Calculated properties

Q: What does DFT (r2SCAN) give for SrCaSc$_{2}$O$_{5}$ (space group P4/mmm)?
A: The total spin moment is 0.00 μB/formula unit.

Q: What does DFT (r2SCAN) give for double perovskite Sr$_{2}$EuSbO$_{6}$?
A: The total magnetization per formula unit is 6.0 μB.

Q: What does hybrid DFT (HSE06) give for Ba$_{3}$Cu$_{2}$Sn$_{2}$Se$_{8}$ (space group Fdd2)?
A: The total magnetization per formula unit is 0.00 μB.

Task: estimate the DFT (r2SCAN) result for KLaCrO3 (space group C2).
Answer: magnetic moment 0.00 μB/formula unit

Task: estimate the GAM result for Co$_{2}$Al$_{2}$GaSi (space group Imma).
Answer: total magnetic moment per formula unit 0.00 μB

Q: What does DFT (r2SCAN) give for Sr$_{2}$GaPaO$_{6}$ (space group P2$_{1}$/c)?
A: The total spin moment is 0.00 μB/formula unit.

Task: estimate the DFT (r2SCAN) result for Y$_{5}$Al$_{2}$ (space group Ibam).
Answer: total magnetization 0.00 μB per formula unit

Task: estimate the MS2 result for Cs$_{4}$CrS$_{4}$ (space group I-42m) (remark: another spin order may be lower).
Answer: net moment 2.00 μB/formula unit

Task: estimate the r²SCAN+rVV10 result for Bi2B9S9 (space group P2/m).
Answer: magnetic moment 0.00 μB/formula unit

Task: estimate the HISS result for CoCu$_{2}$ (space group P-3m1).
Answer: magnetic moment per formula unit 1.91 μB

Task: estimate the DFT (r2SCAN) result for Hf$_{2}$Zr (space group P-62m).
Answer: total magnetization 0.00 μB per formula unit

Task: estimate the DFT (r2SCAN) result for Cs$_{2}$NdBiO$_{5}$ (space group Imma) (remark: 4f moments left out; the magnetic order is undecided).
Answer: total magnetic moment 0.77 μB per formula unit